According to r2SCAN+rVV10, S4SnTl4 (P21/c, No. 14) has an electrons per atom (filled shells, Tl 6s) of 1.8, a band centre from the valence band top (filled shells, Tl 6s) of -4.20 eV, an electrons per atom (filled shells, Tl 6p) of 1.0, an electrons per atom (filled shells, Sn 5s) of 1.1, a band centre from the valence band top (filled shells, Sn 5s) of -8.28 eV and an electrons per atom (filled shells, Sn 5p) of 2.0. According to r2SCAN meta-GGA, eta-carbide-type Cu3OTi3 has a mean phonon frequency (Ti) of 217 cm-1, a mean phonon frequency (Cu) of 177 cm-1 and a mean phonon frequency (O) of 447 cm-1. According to HSE06+BSE, RbSe4TlY2 (P-6m2, No. 187) has a binding energy of the lowest direct exciton of 0.372 eV and a refractive index at 589 nm with excitons of 2.858. At the r2SCAN meta-GGA level, Ti (Fmmm) shows an interband ε2 (3 eV) of 16 and an interband ε2 (5 eV) of 5.7. According to HSE06 hybrid DFT, Br3NbO (P-421m, No. 113) has an electronic permittivity of 4.37, a refractive index of 2.09, a birefringence of 0.048, a reflectance below the gap of 0.124 and an electronic polarisability of 16.4 Å³ per formula unit. At the r2SCAN with HSE06 band edges level, Be on B's site in LaGeBO5 (P31) shows a transition level above valence band (0/-1) of 1.61 eV and a transition level below conduction band (0/-1) of 4.48 eV. At the r2SCAN+rVV10 level, BaSSb2Th2 (P4/nmm, No. 129) shows a density of 7.60 g/cm³, a cohesive energy of 5.45 eV/atom and a states at Fermi level of 0.534 per eV per atom. According to HSE06 + spin-orbit coupling, holes in AgScHfS4 (Imma) has a Seebeck coefficient at 300 K (doping 1e+18 per cm³) of 455 μV/K, a Seebeck coefficient at 300 K (doping 1e+19 per cm³) of 265 μV/K, a Seebeck coefficient at 300 K (doping 1e+20 per cm³) of 128 μV/K and a Seebeck coefficient at 300 K (doping 1e+21 per cm³) of 54 μV/K. At the PET-OMAD-S (machine-learned potential) level, MgZnGaAl2 (I4mm) shows a bulk modulus of 63 GPa. At the r2SCAN+rVV10 level, Br6HgRb4 (R-3c, No. 167) shows a computed least direct gap of 2.69 eV and a computed band gap with spin-orbit coupling of 2.49 eV. According to HSE06 hybrid DFT, CsKRbSb (F-43m, No. 216) has a computed band gap of 1.7 eV. At the HSEsol level, Ba5Hf4S13 (I4/mmm, No. 139) (remark: without LO-TO splitting) shows a highest zone-center phonon frequency of 429 cm-1. According to r2SCAN+rVV10 with HSE06 band edges, 1L-zirconium diselenide/1L-molybdenum diselenide (remark: this method failed a lab check: barrier for holes) has a hole barrier from the lower sheet into the upper of 0.334 eV. At the HSE06 + spin-orbit coupling level, holes in the valence band of InSbSeSn (R3m, No. 160) shows a Seebeck coefficient at 600 K (doping 1e+18 per cm³) of 25 μV/K, a Seebeck coefficient at 600 K (doping 1e+19 per cm³) of 30 μV/K, a Seebeck coefficient at 600 K (doping 1e+20 per cm³) of 58 μV/K and a Seebeck coefficient at 600 K (doping 1e+21 per cm³) of 44 μV/K. At the r2SCAN+U level, Al3CrO6 (Pc, No. 7) shows an elastic constant (C44) of 162 GPa, an elastic constant (C55) of 164 GPa, an elastic constant (C66) of 138 GPa, an elastic constant (C15) of 5.7 GPa, an elastic constant (C25) of 6.5 GPa and an elastic constant (C35) of 8.8 GPa. At the r2SCAN meta-GGA level, CCr2Ga (R-3m, No. 166) shows a log moment slope with log volume of 1.19 and a hydrostatic bulk modulus of 144 GPa. In the lab, CCr2Ga (MAX phase, P63/mmc) shows a bulk modulus of 188 GPa.